Calculations on HfCaN₂ (space group R3̄m, rhombohedral) with PET-OMat-S (machine-learned potential) yield a volume of the conventional unit cell (hexagonal axes, Z = 3) of 194.6 Å³.
With vdW-DF2, we obtain for Ru₂B₃ (space group P6₃/mmc, hexagonal) a unit-cell volume (Z = 2) of 101.2 Å³.
Calculations on Hf₇RuP₁₆O₅₆ (space group P1, triclinic) with PBE0 yield a volume of the unit cell of 1178 Å³ and a number of formula units Z of 1.
Calculations on Mo₂SiO₆ (space group C2/m, monoclinic) with DFT-r2SCAN yield a unit-cell volume of 401.4 Å³ and a number of formula units Z of 4.
Calculations on AlInTiSc (space group I4/mmm, tetragonal) with DFT-HSE06 yield a volume of the conventional unit cell of 311.3 Å³ and a number of atoms in the cell of 16.
Calculations on Ga₂Mg₂CaN₄ (space group Cm, monoclinic) with DFT-PBEsol yield a unit-cell volume of 224.2 Å³, a number of formula units Z of 2 and a volume per atom of 12.46 Å³.
Calculations on NaScSSe (space group R3m, rhombohedral) with DFT-PBEsol yield a unit-cell volume (hexagonal axes) of 281.1 Å³, a number of atoms in the cell of 12 and a volume per atom of 23.43 Å³.
Calculations on MgS₂ (space group R3̄m, rhombohedral) with DFT-r2SCAN yield a unit cell volume (hexagonal axes, Z = 3) of 184.7 Å³ and a volume per atom of 20.52 Å³.
Calculations on SrGeSn₂O₆ (space group Imm2, orthorhombic) with DFT-PBEsol yield a unit cell volume of 260.1 Å³ and a number of atoms in the cell of 20.
Calculations on filled skutterudite Os₄LaSb₁₂ with vdW-DF3-opt2 yield a conventional cell volume of 825.2 Å³ and a number of formula units Z of 2.
With DFT-PBEsol, we obtain for VHf₃O₈ (space group C2/m, monoclinic) a cell volume (24 atoms) of 282.4 Å³.
With DFT (LDA), we obtain for Bi2Te3-type In₂Te₃ a volume of the unit cell (hexagonal axes) of 439.9 Å³ and a number of atoms in the cell of 15.
With DFT-PBE, we obtain for cubic K2ReBr6 (space group Fm-3m) (remark: not the ground state) a conventional cell volume (Z = 4) of 1207 Å³.
With DFT-PBEsol, we obtain for Sc₂YCs₆As₃Se₃ (space group P6̄2m, hexagonal) a conventional cell volume (15 atoms) of 600.7 Å³ and a volume per atom of 40.05 Å³.
With r²SCAN+U, we obtain for RuMnBr₆ (space group P3̄1m, trigonal) a cell volume V (8 atoms) of 247.4 Å³.
With DFT-HSE06, we obtain for Al₄NiCo₅Mo₂ (space group I4/mmm, tetragonal) a cell volume (24 atoms) of 278.4 Å³.
With DFT-r2SCAN, we obtain for Ba8PdGa2 (space group C2/m) a conventional cell volume (Z = 2) of 938.7 Å³.
Calculations on TiHfSnBaO₆ (space group F4̄3m, cubic) with DFT-PBEsol yield a volume of the conventional unit cell (40 atoms) of 524.2 Å³ and a volume per atom of 13.10 Å³.
With DFT-HSE06, we obtain for Al₄MgAs₄Se (space group R3m, rhombohedral) a cell volume V (hexagonal axes) of 706.6 Å³, a number of atoms in the cell of 30 and a volume per atom of 23.55 Å³.
With RPBE, we obtain for pyrochlore Zr₂Nd₂O₇ a cell volume of 1276 Å³ and a number of atoms in the cell of 88.
With PET-OMat-S (machine-learned potential), we obtain for Pt₅Zr (space group P2/m, monoclinic) a unit cell volume (6 atoms) of 97.71 Å³.
Calculations on Li2BaS2 (space group I4/mmm) with PET-OMat-S (machine-learned potential) yield a cell volume V (Z = 2) of 206.2 Å³.
With DFT-r2SCAN, we obtain for Sr2TiNbO6 (space group I4/m) a conventional cell volume of 251.1 Å³ and a number of atoms in the cell of 20.
With CHGNet 0.3.0 (machine-learned potential), we obtain for C15 ScAl2 (space group Fd-3m) a volume of the conventional unit cell of 434.5 Å³, a number of formula units Z of 8 and a volume per atom of 18.10 Å³.